Calculated properties

r²SCAN run on Cr-Ni-Pt compound Cr2NiPt6 in Fmmm, no. 69 finished: DOS at EF = 0.70 per eV per atom
r²SCAN run on Pd-Ag-Bi compound Pd8AgBi2 in C2/m, no. 12 finished: DOS at EF = 0.39 per eV per atom
r²SCAN run on W-Pd-Pt compound WPdPt4 in Pmmm, no. 47 finished: DOS at EF = 0.72 per eV per atom
r²SCAN run on Y-Pt-In compound YPt9In2 in P4/mmm, no. 123 finished: DOS at EF = 0.73 per eV per atom
r²SCAN run on scandium cobalt silicide (ScCo4Si2) in P42/mnm, no. 136 finished: DOS at EF = 0.66 per eV per atom
r²SCAN run on Sc-Ni-Cu compound Sc12Ni6Cu in Im-3, no. 204 finished: DOS at EF = 1.01 per eV per atom
r²SCAN run on Ca-Mg-Pd compound Ca5MgPd6 in Immm, no. 71 finished: DOS at EF = 0.36 per eV per atom
r²SCAN run on alpha-LuAlB4 finished: DOS at EF = 0.12 per eV per atom
r²SCAN run on La-Ga-Al compound La3GaAl3 in C2/m, no. 12 finished: DOS at EF = 0.51 per eV per atom
r²SCAN run on AuCu3-type YbSn3 finished: DOS at EF = 0.30 per eV per atom
r²SCAN run on lanthanum iron phosphide (LaFe4P12) in Im-3, no. 204 finished: DOS at EF = 0.41 per eV per atom
r²SCAN run on Rh-Pd-Ag-In compound RhPd2AgIn4 in R-3m, no. 166 finished: DOS at EF = 0.42 per eV per atom
r²SCAN run on La-Pd-Sn compound La3Pd6Sn5 in Pmmn, no. 59 finished: DOS at EF = 0.48 per eV per atom
r²SCAN run on BaNi2In in Pmma finished: DOS at EF = 0.77 per eV per atom
r²SCAN run on La6FeNi2 in P21/c finished: DOS at EF = 1.02 per eV per atom
r²SCAN run on Sr-Ca-Mg-Sn compound SrCaMg2Sn2 in P3m1, no. 156 finished: DOS at EF = 0.076 per eV per atom
r²SCAN run on La-Zn-Sn compound La8Zn2Sn in C2/m, no. 12 finished: DOS at EF = 0.94 per eV per atom
r2SCAN+rVV10 run on Ba-Pt-Bi compound BaPt4Bi12 in Im-3, no. 204 finished: DOS at EF = 0.52 per eV per atom
r²SCAN run on Gd2Ni12As7 in P-6 finished: DOS at EF = 0.51 per eV per atom
r²SCAN run on scandium iron carbide (Sc3FeC3) in Cmcm, no. 63 finished: DOS at EF = 0.38 per eV per atom
r²SCAN run on Mg-Zr-Pd compound MgZrPd6 in P4/mmm, no. 123 finished: DOS at EF = 0.64 per eV per atom
r²SCAN run on Sc-Ni-Ir-Al compound Sc2NiIrAl4 in Amm2, no. 38 finished: DOS at EF = 0.55 per eV per atom
r²SCAN run on La-Ti-Ir-Al compound LaTiIr2Al in I-4m2, no. 119 finished: DOS at EF = 0.71 per eV per atom
r²SCAN run on Y-Sc-Ni compound Y2Sc5Ni2 in Cmce, no. 64 finished: DOS at EF = 0.96 per eV per atom
r²SCAN run on La-In-Al compound La4InAl3 in R-3m, no. 166 finished: DOS at EF = 0.31 per eV per atom
r²SCAN run on La2NiGaSi2 in Imm2 finished: DOS at EF = 0.49 per eV per atom
r²SCAN run on Ba14Au6N3 in P3m1 finished: DOS at EF = 0.55 per eV per atom
r²SCAN run on Ti-Cr-Bi compound Ti8CrBi2 in Immm, no. 71 finished: DOS at EF = 0.66 per eV per atom
r²SCAN run on Pd4AuZn3 in P4/mmm finished: DOS at EF = 0.25 per eV per atom
r²SCAN run on V2MoAl in P4/mmm finished: DOS at EF = 0.70 per eV per atom
r²SCAN run on Y-Co-In compound Y3Co3In in Cmcm, no. 63 finished: DOS at EF = 0.64 per eV per atom
r²SCAN run on Ba-Pt-Ga compound Ba3Pt4Ga4 in Cmcm, no. 63 finished: DOS at EF = 0.41 per eV per atom